{"formula": "EuTl2", "sg": "P63/mmc", "xc": "DFT-r2SCAN", "formation energy [eV per atom]": -0.44}
{"formula": "RhCu5Zn2", "sg": "Pbam", "xc": "DFT-r2SCAN", "states at the Fermi level per eV per atom of its element (Rh 4d)": 0.49, "states at the Fermi level per eV per atom of its element (Cu 3d)": 0.096, "states at the Fermi level per eV per atom of its element (Zn 3d)": 0.008}